Calculated properties

r2SCAN+rVV10 run on triclinic Ti₂SiS₅ (No. 2) finished: volume of the conventional unit cell = 589.8 Å³, number of formula units Z = 4, volume per atom = 18.43 Å³
PET-MAD-S 1.6 (machine-learned potential) run on Au2Al2STeSe2 (C2) finished: volume of the conventional unit cell = 392.5 Å³, number of formula units Z = 2
PET-MAD-S 1.6 (machine-learned potential) run on orthorhombic AlBNP (No. 25) (remark: doubtful: it relaxed to a cell whose proportions differ from the given one's by over 8%) finished: volume of the conventional unit cell = 45.24 Å³, number of formula units Z = 1
DFT-r2SCAN run on chalcopyrite GaAs₀.₅P₀.₅ finished: volume of the conventional unit cell (16 atoms) = 343.0 Å³
r2SCAN+U run on orthorhombic Ba₄Sr₄PbFe₄Hf₂O₁₆Br₆ (No. 53) finished: volume of the conventional unit cell (74 atoms) = 1372 Å³
OFR2 run on tetragonal La₃Au₂ (No. 139) finished: volume of the conventional unit cell (10 atoms) = 276.2 Å³
DFT-r2SCAN run on tetragonal Mg₂CdZnTe₄ (No. 121) finished: volume of the conventional unit cell = 524.1 Å³, number of formula units Z = 2
RPBE+D3 run on cubic Li₂LaGa (No. 225) finished: volume of the conventional unit cell = 336.8 Å³, number of atoms in the cell = 16, volume per atom = 21.05 Å³
RPBE run on cubic Ba₂ZrRuO₆ (No. 225) finished: volume of the conventional unit cell = 575.3 Å³, number of formula units Z = 4, volume per atom = 14.38 Å³
DFT-r2SCAN run on tetragonal CsYNi₄As₄ (No. 129) finished: volume of the conventional unit cell = 392.0 Å³, number of formula units Z = 2
DFT-r2SCAN run on tetragonal HfZn₁₂ (No. 139) finished: volume of the conventional unit cell (Z = 2) = 376.5 Å³
SevenNet-0 (machine-learned potential) run on monoclinic PbSi₆C₃Ge₄ (No. 8) finished: volume of the conventional unit cell = 468.1 Å³, number of atoms in the cell = 28, volume per atom = 16.72 Å³
DFT-PBEsol run on rhombohedral Ti₂Zr₂MoC₅ (No. 160) finished: volume of the conventional unit cell (hexagonal axes, 30 atoms) = 330.6 Å³, volume per atom = 11.02 Å³
DFT-HSE06 run on monoclinic Ba₅Ge₂N₆ (No. 15) finished: volume of the conventional unit cell = 1045 Å³, number of atoms in the cell = 52
DFT-HSE06 run on tetragonal CuZn₂Ga (No. 123) finished: volume of the conventional unit cell = 59.11 Å³, number of atoms in the cell = 4
DFT-r2SCAN run on Ca2GaAl (P4/mmm) finished: volume of the conventional unit cell = 99.68 Å³, number of formula units Z = 1
PBEsol+D3 run on trigonal Hg₅MgS₄Te₂ (No. 156) finished: volume of the conventional unit cell = 325.3 Å³, number of atoms in the cell = 12
DFT-r2SCAN run on rhombohedral WRu₄NiAl₂ (No. 166) finished: volume of the conventional unit cell (hexagonal axes, Z = 3) = 322.7 Å³
PET-OMat-S (machine-learned potential) run on trigonal HfAlN₂ (No. 164) finished: volume of the conventional unit cell (4 atoms) = 41.66 Å³
HISS run on rhombohedral Hf₂PtNiSi₂ (No. 160) finished: volume of the conventional unit cell (hexagonal axes) = 308.6 Å³, number of formula units Z = 3, volume per atom = 17.14 Å³
MS-B86bl run on monoclinic Ca₄PBiBrCl (No. 10) finished: volume of the conventional unit cell = 249.4 Å³, number of formula units Z = 1
Stillinger-Weber (force field) run on CdHg2Se2Te (Cmc21) finished: volume of the conventional unit cell = 716.4 Å³, number of formula units Z = 4, volume per atom = 29.85 Å³
DFT-PBEsol run on tetragonal CuYTe₂ (No. 122) finished: volume of the conventional unit cell (16 atoms) = 510.7 Å³
DFT-r2SCAN run on trigonal Ni₃CuAl₂ (No. 164) finished: volume of the conventional unit cell (Z = 1) = 68.46 Å³
DFT-r2SCAN run on tetragonal Mg₄Cd₃O₇ (No. 139) finished: volume of the conventional unit cell (28 atoms) = 314.1 Å³
DFT-PBEsol run on cubic Fe₃IrN (No. 221) finished: volume of the conventional unit cell (Z = 1) = 53.45 Å³
r2SCAN+rVV10 run on tetragonal K₂TlPaTe₄ (No. 121) finished: volume of the conventional unit cell (16 atoms) = 600.3 Å³, volume per atom = 37.52 Å³
revPBE run on orthorhombic LiCrNbO₄ (No. 74) finished: volume of the conventional unit cell (28 atoms) = 317.0 Å³
PBEsol+D3(BJ) run on monoclinic In₅P₄Sb (No. 8) finished: volume of the conventional unit cell = 532.5 Å³, number of formula units Z = 2
DFT-PBEsol run on trigonal MgZn₂Se₃ (No. 164) finished: volume of the conventional unit cell (6 atoms) = 114.0 Å³
DFT-r2SCAN run on NiCd2Zn3O6 (R3) finished: volume of the conventional unit cell (hexagonal axes, 36 atoms) = 470.0 Å³
DFT-HSE06 run on Pb5SnSe3S3 (P4/mmm) finished: volume of the conventional unit cell = 331.3 Å³, number of atoms in the cell = 12